Calculated properties

When YSc₃Hf (Pmma) is calculated with r2SCAN, the Y-site V_zz is -6.34 ×10²¹ V/m², the EFG asymmetry (Y) is 0.25, the Hf-site V_zz is -22.1 ×10²¹ V/m², the EFG asymmetry (Hf) is 0.31, the Hf NQCC (absolute value) is 1801 MHz and the highest Hf NQR frequency is 382 MHz.
We ran r2SCAN on ZrTaC (P3m1) and found that its Ta NQCC (absolute value) is 24.1 MHz, its highest Ta NQR frequency is 5.17 MHz, its C-site V_zz is 0.08 ×10²¹ V/m² and its EFG asymmetry (C) is 0.00.
We ran r2SCAN+rVV10 with HSE06 band edges on a missing Se atom (VSe) in Mg₂HgSe₃ (Cc) (lattice site 4a (0.37 0.09 0.12), growth environment most favourable for its incorporation) and found that its E_f(q = +2, E_F = E_VBM) is -0.19 eV, its E_f(q = 0, E_F = E_VBM) is 1.93 eV, its E_f(q = -1, E_F = E_VBM) is 4.03 eV and its E_f(q = -2, E_F = E_VBM) is 5.92 eV.
We ran r2SCAN+rVV10 on CdIn2GeAs4 (I-42m) and found that its rate of change of the top mode's frequency with pressure is 6.2 cm-1/GPa, its Grüneisen parameter γ_i of the highest-wavenumber mode is 1.49, its minimum phonon Gruneisen parameter with a low-frequency cutoff of 50 cm-1 is -0.4 and its bulk modulus is 62 GPa.